Computed values

crystal & space group & system & theory & result \\
\hline
LaNiBN & P4/nmm & - & r2SCAN meta-GGA & minimum optical phonon frequency ω$_{min}$ at the Γ point (imaginary modes negative) 118.5 1/cm; mean linear expansion coefficient α at 300 K 10.95 ppm/°C; Grüneisen parameter at 300 K 1.979; constant-pressure heat capacity at 300 K 83.56 J/(mol K); entropy at 298.15 K 92.28 J/(mol K) \\
Sr$_2$Fe$_4$GeP$_3$ & Amm2 & under +1.5% shear between [100] and [010] & PBEsol+DMFT & coefficient of the T-linear term in the electronic heat capacity 17.58 mJ/(mol K²) \\
Sc$_2$TeO$_6$ & P321 & - & r2SCAN meta-GGA & phonon entropy S$_{ph}$(50 K) 5.4 J/(mol K); phonon entropy S$_{ph}$(100 K) 27.9 J/(mol K); phonon entropy S$_{ph}$(200 K) 89.1 J/(mol K); phonon entropy S$_{ph}$(298 K) 146.7 J/(mol K); phonon entropy S$_{ph}$(600 K) 278.1 J/(mol K); phonon entropy S$_{ph}$(1000 K) 386.1 J/(mol K) \\
Ba$_2$Rh$_4$InSn & P-3m1 & - & r2SCAN meta-GGA & E$_{coh}$ per atom 4.39 eV per atom; electronic density of states at the Fermi level N(E$_F$) 0.42 per eV per atom; bare Sommerfeld coefficient 7.84 mJ/(mol K²); crystal density 7.46 g/cm^3; ΔE$_f$ with SOC -0.451 eV per atom \\
orthorhombic CaVO$_3$ & Pnma & element: O & PBEsol, harmonic, at constant volume & isochoric heat capacity at T = 298 K from harmonic lattice dynamics (DFT-PBEsol) 96.5 J/(mol K) \\
Co11Pb5 & Pm-3m & - & PBEsol+DMFT & coefficient of the T-linear term in the electronic heat capacity 72.19 mJ/(mol K²) \\
BaSrMg$_4$ & F-43m & - & DFT (PBEsol) & minimum optical phonon frequency ω$_{min}$ at the Γ point (imaginary modes negative) 92.40 1/cm; mean linear expansion coefficient α at 300 K 22.26 ppm/°C; Grüneisen parameter at 300 K 1.287; constant-pressure heat capacity at 300 K 152.10 J/(mol K); entropy at 298.15 K 243.60 J/(mol K) \\
Ti$_4$Zn$_3$Ga & Pmmm & - & r2SCAN meta-GGA & energy above hull (E$_{hull}$) 8 meV atom⁻¹; E$_{coh}$ per atom 3.59 eV per atom; electronic density of states at the Fermi level N(E$_F$) 0.45 per eV per atom; bare Sommerfeld coefficient 8.48 mJ/(mol K²); crystal density 6.15 g/cm^3 \\
Mn$_3$Co$_{20}$B$_6$ & Fm-3m & - & r2SCAN meta-GGA & heat capacity C$_p$ at 300 K 652 J/(mol K); specific heat (300 K) 0.463 kJ/(kg K); electronic part of the specific heat 17 J/(mol K) \\
SrRhAsF & P4/nmm & - & r2SCAN meta-GGA & energy above hull (E$_{hull}$) 0.0 meV atom⁻¹; E$_{coh}$ per atom 4.92 eV per atom; electronic density of states at the Fermi level N(E$_F$) 0.33 per eV per atom; bare Sommerfeld coefficient 3.08 mJ/(mol K²); crystal density 6.41 g/cm^3 \\
CsCo$_2$P$_2$ & I4/mmm & - & PBEsol+DMFT & coefficient of the T-linear term in the electronic heat capacity 6.990 mJ/(mol K²) \\
PdV$_4$Te$_8$ & R-3m & - & r2SCAN+rVV10 & energy above hull (E$_{hull}$) 146 meV atom⁻¹; E$_{coh}$ per atom 3.79 eV per atom; electronic density of states at the Fermi level N(E$_F$) 0.68 per eV per atom; bare Sommerfeld coefficient 20.8 mJ/(mol K²); crystal density 6.68 g/cm^3; ΔE$_f$ with SOC -0.386 eV per atom \\
Ti4Zr4BiSb3 & Amm2 & - & PBEsol+DMFT & coefficient of the T-linear term in the electronic heat capacity 38.96 mJ/(mol K²) \\
CoMgGe & P4/nmm & - & PBEsol+DMFT & coefficient of the T-linear term in the electronic heat capacity 5.070 mJ/(mol K²) \\
MoCr$_2$Si$_6$ & C222 & - & r2SCAN meta-GGA & phonon entropy S$_{ph}$(50 K) 2.7 J/(mol K); phonon entropy S$_{ph}$(100 K) 23.4 J/(mol K); phonon entropy S$_{ph}$(200 K) 95.4 J/(mol K); phonon entropy S$_{ph}$(298 K) 162.9 J/(mol K); phonon entropy S$_{ph}$(600 K) 303.3 J/(mol K); phonon entropy S$_{ph}$(1000 K) 414.9 J/(mol K) \\
CaCoRuAs$_2$ & I-4m2 & - & r2SCAN meta-GGA & energy above hull (E$_{hull}$) 52 meV atom⁻¹; E$_{coh}$ per atom 4.40 eV per atom; electronic density of states at the Fermi level N(E$_F$) 0.41 per eV per atom; bare Sommerfeld coefficient 4.80 mJ/(mol K²); crystal density 6.57 g/cm^3 \\